Calculated properties

rock-salt YAs in Fm-3m by anisotropic Eliashberg theory in r2SCAN -> superconducting temperature by anisotropic Eliashberg theory in r2SCAN, with any correction for spin-orbit coupling 0.0 K